First-principles data

Q: What does r2SCAN+rVV10 give for the (20-1) face of Ag2Te2Se (space group R-3m, No. 166)?
A: The surface energy is 0.38 J/m².